Simulation summary

We ran r2SCAN meta-GGA on rhombohedral Ba3Co2O9 (R-3c) and found that its net magnetic moment μ is 0.00 μ_B/atom.

We ran r2SCAN meta-GGA on Ni7Al6Si2 (R-3m) and found that its net magnetic moment μ is 0.00 μ_B/atom.

We ran r2SCAN meta-GGA on tetragonal Cu2BeGeSe4 (I-42m) and found that its net magnetic moment μ is 0.00 μ_B/atom.

We ran r2SCAN meta-GGA on monoclinic Nb19Ge5 (P2/m) and found that its net magnetic moment μ is 0.00 μ_B/atom.

When tetragonal Sc6V24C25 (P4/m) is calculated with r2SCAN meta-GGA, the net magnetic moment μ is 0.00 μ_B/atom.

We ran r2SCAN+U on A-site-ordered perovskite SmCu3Fe4O12 (remark: 4f moments left out) and found that its net magnetic moment μ is 0.00 μ_B/atom.

We ran r2SCAN+SOC on TiZrVSe6 (R3) (on the lattice of TiZrSnSe6) and found that its net magnetic moment μ is 0.13 μ_B/atom.

When tetragonal ThRu2Ge2 (I4/mmm) is calculated with rev-vdW-DF2, the net magnetic moment μ is 0.00 μ_B/atom.

When tetragonal CoRu2Au (P4/mmm) is calculated with DFT (PBEsol) (remark: doubtful), the net magnetic moment μ is 0.23 μ_B/atom.

When monoclinic Hf8FeZn2 (C2/m) is calculated with r2SCAN meta-GGA, the net magnetic moment μ is 0.05 μ_B/atom.

We ran r2SCAN+D4 on W4S9 (R3m) and found that its net magnetic moment μ is 0.00 μ_B/atom.

We ran r2SCAN meta-GGA on rhombohedral SrMnF6 (R-3) (remark: the magnetic order is undecided) and found that its net magnetic moment μ is 0.38 μ_B/atom.

When ScPtAl (Pnma) is calculated with r2SCAN meta-GGA, the net magnetic moment μ is 0.00 μ_B/atom.

When trigonal Cu2Al3 (P-3m1) is calculated with r2SCAN meta-GGA, the net magnetic moment μ is 0.00 μ_B/atom.

When KGdMgTe3 (Cmcm) is calculated with r2SCAN+rVV10, the net magnetic moment μ is 0.00 μ_B/atom.

When rhombohedral HfTaV2O6 (R3) (in the TiTaV2O6 lattice) is calculated with DFT (PBEsol), the net magnetic moment μ is 0.36 μ_B/atom.

We ran r2SCAN meta-GGA on hexagonal SrRu2O6 (P6_3/mcm) and found that its net magnetic moment μ is 0.00 μ_B/atom.

When cubic Sc7S8 (Fm-3m) is calculated with r2SCAN meta-GGA, the net magnetic moment μ is 0.00 μ_B/atom.

When monoclinic Li3Ni2TiO6 (C2/m) is calculated with r2SCAN+U, the net magnetic moment μ is 0.00 μ_B/atom.

We ran r2SCAN meta-GGA on monoclinic Ca2FeSn2 (C2/m) and found that its net magnetic moment μ is 0.00 μ_B/atom.

When rhombohedral ordered Hg0.8Zn0.2S (R3m) is calculated with r2SCAN+rVV10, the net magnetic moment μ is 0.00 μ_B/atom.

When monoclinic Hg2PuF4 (C2/m) is calculated with r2SCAN+U, the net magnetic moment μ is 0.65 μ_B/atom.

We ran r2SCAN meta-GGA on CaCoN (P42/mmc) and found that its net magnetic moment μ is 0.00 μ_B/atom.

We ran r2SCAN+rVV10 on monoclinic KAgYCl6 (C2) and found that its net magnetic moment μ is 0.00 μ_B/atom.